MACE-MPA-0 (machine-learned potential) predicts that La$_{2}$Y$_{3}$LiS$_{8}$ (space group P1) has a volume per atom of 21.8 Å3/atom.
r2SCAN meta-GGA predicts that Ba$_{2}$SrIn (space group P4mm) has an average DOS within approximately ±0.4 eV of the Fermi level of 1.116 states/eV per atom.